Simulation summary

r²SCAN run on tetragonal YVO4 (yttrium orthovanadate) (space group #141) finished: cell volume = 320.7 Å³, number of atoms in the cell = 24
r²SCAN run on Zn3As2 (space group C2/c) finished: unit cell volume (40 atoms) = 807.6 Å³
r²SCAN run on Pt2AuZn4 (space group R-3m) finished: conventional cell volume (hexagonal axes) = 329.5 Å³, number of formula units Z = 3
GGA-PBE run on B1 aluminum nitride finished: volume of the conventional unit cell (Z = 4) = 67.33 Å³, volume per atom = 8.416 Å³
r2SCAN+rVV10 run on rhombohedral PbS7Zr4 (space group #166) finished: unit cell volume (hexagonal axes) = 815.8 Å³, number of formula units Z = 3
HSE run on tetragonal Cu5Rh (space group #123) finished: unit cell volume (6 atoms) = 73.81 Å³, volume per atom = 12.30 Å³
GGA-PBEsol run on hexagonal Cu3Ga2Mg (space group #194) finished: unit cell volume (12 atoms) = 167.7 Å³
r2SCAN+rVV10 run on tetragonal AuHg4I2 (space group #139) finished: volume of the conventional unit cell = 461.7 Å³, number of atoms in the cell = 14, volume per atom = 32.98 Å³
MACE-MPA-0 (machine-learned potential) run on hexagonal C2Mo4PZn (space group #187) finished: cell volume (8 atoms) = 100.8 Å³
vdW-DF3-opt1 run on tetragonal Pd3Si4Y2Zn (space group #115) finished: cell volume = 169.6 Å³, number of formula units Z = 1
DFT-LDA run on BAl3PSb3 (space group R3m) finished: unit-cell volume (hexagonal axes, 24 atoms) = 577.1 Å³
r²SCAN run on 1T-nickel ditelluride (space group #164) finished: cell volume = 69.46 Å³, number of atoms in the cell = 3
r²SCAN run on CdYAsSe (space group R3m) finished: cell volume (hexagonal axes) = 378.1 Å³, number of atoms in the cell = 12, volume per atom = 31.51 Å³
SevenNet-l3i5 (machine-learned potential) run on orthorhombic La3PS2 (space group #71) finished: volume of the conventional unit cell = 314.7 Å³, number of formula units Z = 2
r²SCAN run on Ta3Si2B4 (space group Immm) finished: volume of the unit cell = 193.5 Å³, number of formula units Z = 2, volume per atom = 10.75 Å³
GGA-PBEsol run on W2Au (space group I4/mmm) finished: volume of the unit cell = 95.82 Å³, number of atoms in the cell = 6
r²SCAN run on monoclinic Mn4S8W (space group #8) finished: conventional cell volume (26 atoms) = 515.8 Å³
r2SCAN+rVV10 run on Sr3SnSe4 (space group P4/mmm) finished: conventional cell volume = 237.0 Å³, number of atoms in the cell = 8, volume per atom = 29.62 Å³
PET-OMAD-S (machine-learned potential) run on tetragonal CaSe2Sn (space group #123) finished: unit cell volume (Z = 1) = 103.8 Å³
r2SCAN+rVV10 run on orthorhombic BC3Ta4 (space group #63) finished: conventional cell volume = 355.8 Å³, number of formula units Z = 4
r²SCAN run on Ni4CuSe8 (space group F-43m) finished: cell volume (52 atoms) = 995.0 Å³, volume per atom = 19.14 Å³
DFT-LDA run on monoclinic Br2ClSi (space group #12) finished: cell volume = 425.2 Å³, number of formula units Z = 4, volume per atom = 26.57 Å³
GFN1-xTB (tight binding) run on InAl2P3 (space group P3m1) finished: conventional cell volume = 138.6 Å³, number of atoms in the cell = 6
r²SCAN run on Gd3As2Te (space group C2/m) finished: conventional cell volume = 647.5 Å³, number of atoms in the cell = 24